compound, space group, system, method, calculated energy band gap [eV], lab value
C14H13IN2O3, P-1, -, r²SCAN+rVV10, 2.38, -
HfZr₂Cr₂N₅ (100), "C2/m, No. 12", 10.4 Å thick layer, HSE, 0.00, -
Mg₆Se₅S, "C2/m, No. 12", -, r²SCAN, 2.55, -
C₅H₄N₂O₃Se₂, "P1̄, No. 2", P = 2 GPa, r²SCAN+D4, 2.08, -
Ba₂ZnWO₆, "Fm3̄m, No. 225", geometry optimized with r2SCAN, G0W0@r²SCAN, 4.80, -
Ta2O5, Fm-3m, -, HSE, 4.76, Ta2O5 (phase not stated): band gap = 3.9 eV
Cd₂HgZnS₄, "R3m, No. 160", +1% axial strain in the [11̄00] direction, DSH+SOC, 1.93, -
Cu₄ZnCdGe₂Se₈, "Amm2, No. 38", -, BEEF-vdW, 0.00, -
TiSi2C3, P3m1, -, GGA-PBEsol, 0.92, -
C10H10BrO5P, P-1, -, HSE, 3.34, -
ZrGaGe, Cmcm, -, r²SCAN, 0.00, -
Pb₂Ni(PO₄)₂, "P2₁/c, No. 14", -, HSE, 5.07, -